First-principles data

Task: estimate the r²SCAN result for monoclinic aluminum niobate [P2/c, no. 13].
Answer: 46 component of the elastic stiffness tensor in Voigt notation 8.1 GPa

Task: estimate the r2SCAN with spin–orbit coupling result for free carriers (electrons) in orthorhombic LaOSe [Cmce, no. 64] (remark: The undoped crystal's own electrons and holes change the coefficient by 10 μV/K or more up to 10¹⁹ per cm³ at 900 K, and the second set's often at heavier doping and lower temperature too. Those values hang on the gap, and on giving electrons and holes the same relaxation time. r2SCAN usually makes a gap too narrow. HSE06 gives these bands a gap of 1.38 eV).
Answer: Seebeck coefficient at 300 K and a carrier concentration of 1e+18 cm⁻³ -708 μV/K, Seebeck coefficient at 300 K and a carrier concentration of 1e+19 cm⁻³ -510 μV/K, Seebeck coefficient at 300 K and a carrier concentration of 1e+20 cm⁻³ -314 μV/K and Seebeck coefficient at 300 K and a carrier concentration of 1e+21 cm⁻³ -125 μV/K